First-principles data

* Pd6CoIn2 in C2/m: PBEsol mean Co-site bond distance (CN = 14) 2.885 angstrom